Simulation summary

CHGNet 0.3.0 (machine-learned potential) run on ZrTaSi2O7 [C2] finished: conventional cell volume = 267.2 Å³, number of atoms in the cell = 22
r²SCAN run on hexagonal AcGe₃ [P6₃/mmc, No. 194] finished: conventional cell volume (Z = 2) = 188.9 Å³, volume per atom = 23.61 Å³
r²SCAN run on Rb2TlCuF6 [Fm-3m] finished: conventional cell volume = 667.2 Å³, number of formula units Z = 4, volume per atom = 16.68 Å³
GGA-PBEsol run on Ca2MgAsSb [Cmc21] finished: conventional cell volume = 544.5 Å³, number of atoms in the cell = 20